Task: estimate the DFT (r2SCAN) result for CaMnRuSi2 in I-4m2 (spins up-up-down) (remark: doubtful).
Answer: energy relative to the ferromagnetically initialized state 139.4 meV per Mn atom